Calculated properties

DFT-r2SCAN predicts that Au1 Cu2 Ge1 Te4 (P1) has a volume of the conventional unit cell of 438.7 Å³, a number of formula units Z of 2 and a volume per atom of 27.42 Å³.
HSE12s+SOC predicts that nickel gallium phosphide (Ni5GaP) (P4/mmm) has a volume of the unit cell (Z = 1) of 77.86 Å³.